Simulation summary

formula	space group	case	method	remark	result
HfFe4Al	F-43m	V substituting for Hf, 1 in 4	r2SCAN meta-GGA	doubtful	lattice parameter a 6.815 Å; mean distance between the dopant and its 16 nearest neighbours 2.833 Å; relative change in volume per atom -1.202 %
CsNa₂GaF₆	#146	-	r2SCAN meta-GGA	-	mean Bader charge on cesium atoms 0.92 e; mean Bader charge on sodium atoms 0.91 e; mean Bader charge on gallium atoms 2.18 e; mean Bader charge on fluorine atoms -0.82 e